Calculated properties

cubic ordered Cs0.75Na0.25NbO3 (space group Im-3m) | r2SCAN+rVV10 | volume: 13.5 Å³ per atom
monoclinic Sr3P14 (space group P21/c) | r²SCAN | volume: 23.8 Å³ per atom
tetragonal ordered Mn2FeGe0.5Si0.5 (space group P-4m2) | r²SCAN | volume: 12.4 Å³ per atom
Y3CrN5 (space group Pnma), no spin | r²SCAN | volume: 14.3 Å³ per atom